First-principles data

| Crystal | Space group | Functional | Result |
|---|---|---|---|
| RaSr3Ti4O12 | P4/mmm | r²SCAN | unit cell volume (Z = 1) 245.4 Å³; volume per atom 12.27 Å³ |
| ordered Hg0.5Zn0.5S | P3m1 | GGA-PBEsol | volume of the unit cell 88.80 Å³; number of atoms in the cell 4; volume per atom 22.20 Å³ |
| Bi2S2Se | Immm | PET-OMat-S (machine-learned potential) | unit cell volume 309.0 Å³; number of formula units Z 2; volume per atom 30.90 Å³ |
| rock-salt ScS | Fm-3m | r²SCAN | unit cell volume 141.3 Å³; number of formula units Z 4 |
| ZrWN2 | P-3m1 | r²SCAN | unit-cell volume (4 atoms) 44.20 Å³ |
| Ca2Cd3ZnO6 | C2 | r²SCAN | cell volume V 465.0 Å³; number of formula units Z 2; volume per atom 19.38 Å³ |
| TaFe2 | P63/mmc | PET-OMat-S (machine-learned potential) | unit cell volume 155.0 Å³; number of formula units Z 4; volume per atom 12.92 Å³ |
| lithium hexafluorobismuthate | P312 | HSE | volume of the conventional unit cell 108.4 Å³; number of atoms in the cell 8 |
| Co3GaAl3 | R-3m | r²SCAN | unit cell volume (hexagonal axes, Z = 3) 269.2 Å³ |
| Ge5Se2Te3 | R-3m | PET-OMat-S (machine-learned potential) | unit cell volume (hexagonal axes) 758.6 Å³; number of formula units Z 3 |
| Al3NAs2 | P3m1 | GGA-PBEsol | conventional cell volume 220.1 Å³; number of atoms in the cell 12 |
| Na2CdPuS4 | P2/m | r²SCAN | unit cell volume 177.6 Å³; number of atoms in the cell 8 |
| Na2Ag2GeSn | P-6m2 | SevenNet-l3i5 (machine-learned potential) | cell volume V (6 atoms) 130.2 Å³ |
| TiNbSi4 | F222 | PET-MAD-S 1.6 (machine-learned potential) | unit-cell volume 341.1 Å³; number of formula units Z 4 |
| γ′-TaCo3 | - | r²SCAN | unit cell volume (Z = 1) 46.66 Å³ |
| BaRuP2O7 | P2_1/c | r2SCAN+rVV10 | unit cell volume 584.3 Å³; number of atoms in the cell 44 |
| Sr2MnZnO2S2 | P3m1 | r²SCAN | cell volume V (Z = 1) 157.6 Å³; volume per atom 19.70 Å³ |
| HfVTe | P4/nmm | r2SCAN+rVV10 | unit cell volume 133.0 Å³; number of formula units Z 2; volume per atom 22.17 Å³ |
| ordered Al0.5Ga0.5N | Pmc2_1 | GGA-PBEsol | cell volume V (8 atoms) 87.29 Å³ |
| Sr2NbSnO6 | Fm-3m | r²SCAN | conventional cell volume (40 atoms) 536.6 Å³ |
| InAlO3 | Pna2_1 | r²SCAN | unit cell volume 452.8 Å³; number of atoms in the cell 40; volume per atom 11.32 Å³ |
| TaNbWP3 | Amm2 | GGA-PBEsol | volume of the conventional unit cell (Z = 4) 361.6 Å³ |
| LuScSe2O6F2 | Pm | r²SCAN | volume of the conventional unit cell (Z = 1) 181.9 Å³ |
| RuWCN | P-6m2 | PET-OMat-S (machine-learned potential) | unit cell volume 82.32 Å³; number of atoms in the cell 8 |